[PET-MAD-S 1.6 (machine-learned potential)] ordered Zn₀.₅Cd₀.₅Sn₃Te₄ [I4/mmm]: volume of the conventional unit cell (32 atoms) = 987.3 Å³, volume per atom = 30.85 Å³